First-principles data

LaPt4Si12 (lanthanum platinum silicide) (Im-3) by r²SCAN => nearest neighbours (Si–Si) 2.37 Å, nearest neighbours (Pt–Si) 2.44 Å, nearest neighbours (La–Si) 3.25 Å
monolayer arsenene on Sn(101) by r2SCAN+rVV10 => unrelaxed work of separation 0.391 J/m², spacing 3.012 Å, work function of the contact 4.178 eV, change of vacuum level on adding the sheet 0.098 eV
Ti2Nb3N5 (titanium niobium nitride) (I4/mmm), (110) slab, 6.5-Å-thick slab by HSEsol (remark: doubtful: it includes the strain energy of another functional's geometry) => surface energy 1.68 J/m²
MgSnN2 (magnesium tin nitride) (R-3m) by HSE06 => volume 11.1 Å³ per atom
Sc-Pt-Zn compound Sc2PtZn (Fm-3m), (111) slab, a half layer of Zn termination above Sc by r²SCAN => tensile surface stress averaged over directions 2.4 N/m
LiAg3O2 (lithium silver oxide) (Ibam), electron carriers by HSE06 with spin–orbit coupling => highest power factor over relaxation time (300 K) 4.5 ×10¹⁰ W/(m K² s), highest power factor over relaxation time (600 K) 12 ×10¹⁰ W/(m K² s), highest power factor over relaxation time (900 K) 25 ×10¹⁰ W/(m K² s)
C4H6F4O2 (P21/c) by r2SCAN+rVV10 => electron mass (at 19° from the normal to the ab plane) 0.73 m_e, electron mass (along b) 0.81 m_e, electron mass (at 19° from a) 2.7 m_e
Sm-Ga compound Sm9Ga4 (I4/m) by r²SCAN => plasma energy in r2SCAN 1.84 eV, resistivity at 300 K of a square wire 8 nm wide in r2SCAN 215.4 μΩ cm, phonon-limited resistivity at 77 K by Ziman's formula in r2SCAN 48.44 μΩ cm, Drude lifetime of the electrons at 300 K in r2SCAN 6.5 fs, rise of the phonon-limited resistivity with temperature at 300 K in r2SCAN 0.342 % per K, ratio of the highest to the lowest resistivity by direction 1.89
Ba2Mn(OH)6 (P21/c) by r2SCAN+U => mean phonon frequency (Ba) 96 cm-1, mean phonon frequency (Mn) 181 cm-1, mean phonon frequency (O) 320 cm-1, mean phonon frequency (H) 1626 cm-1
CuCo2CrO4 (copper cobalt chromium oxide) (C2/m) by PBEsol => volume 9.9 Å³ per atom
MnF3 (manganese fluoride) (Pm-3m) by r2SCAN+U => electrons per atom (filled shells, Mn 3d) 4.7, band centre from the Fermi level (filled shells, Mn 3d) -4.10 eV, electrons per atom (filled shells, F 2p) 5.6, band centre from the Fermi level (filled shells, F 2p) -4.49 eV
α-Ti (P63/mmc), shear strain of +4.5% between the [11-20] and [1-100] directions by PBEsol+DMFT => largest lasting moment of a d shell in the paramagnet 0.167 μB, largest instantaneous moment of a d shell 1.683 μB, mass enhancement of the quasiparticles 1.217